DFT results

Q: What does DFT-r2SCAN give for gold-197 Mössbauer spectra of ZnAuYLa (#216)?
A: The Mössbauer quadrupole splitting of gold is 0.00 mm/s.